crystal, symmetry, system, method, remark, result
monoclinic Au7Ag2In2, No. 12, "(1 1 0) surface plane, thickness t = 12.4 Å", r2SCAN, "doubtful: the cells may differ in a second way, such as a distortion that only some of them made, so their differences needn't come from the stated change", electronic DOS in a window of about ±0.2 eV centered on the Fermi energy 0.361 states/eV per atom
orthorhombic La12Ni5Sn, No. 71, -, r2SCAN, -, DOS at the Fermi level 0.89 per eV per atom